Computed values

Task: estimate the HSE result for SC16 gallium arsenide.
Answer: volume of the conventional unit cell (16 atoms) 337.5 Å³

Q: What does PET-OMAD-S (machine-learned potential) give for Hf₂SiGe₃ (space group No. 5)?
A: The volume of the conventional unit cell is 202.8 Å³ and the number of atoms in the cell is 12.

Task: estimate the r²SCAN result for hexagonal cadmium selenide.
Answer: volume of the conventional unit cell 115.7 Å³ and number of formula units Z 2

Task: estimate the GFN1-xTB (tight binding) result for GeSi₃ (space group No. 156).
Answer: volume of the conventional unit cell 90.23 Å³ and number of atoms in the cell 4